At the r²SCAN level, TaTiSi (#156) shows a lowest optical phonon at the zone centre (negative if imaginary) of 106.6 cm⁻¹.